Calculated properties

compound; space group; functional; remark; result
MoGeSi; No. 62; PBEsol; -; "unit cell volume 177.0 Å³; number of atoms in the cell 12"
AlCu2Ti; No. 123; RPBE; -; cell volume (4 atoms) 57.80 Å³
CdClI; No. 11; LDA; doubtful: it relaxed to a cell whose proportions differ from the given one's by over 8%; "unit-cell volume (Z = 2) 165.5 Å³; volume per atom 27.59 Å³"
AlTi6BSb; No. 174; PBE; -; "unit-cell volume 145.8 Å³; number of atoms in the cell 9"
kesterite SnZnAgCuS4; -; PBEsol; -; "volume of the unit cell 332.4 Å³; number of formula units Z 2; volume per atom 20.77 Å³"
zirconium monosulfide; No. 194; LDA; -; "conventional cell volume 66.86 Å³; number of formula units Z 2"
CuLa3O5; No. 160; r2SCAN; -; "unit cell volume (hexagonal axes) 469.5 Å³; number of atoms in the cell 27"
Sn2Au; No. 58; HSE06; -; "unit-cell volume 151.6 Å³; number of formula units Z 2"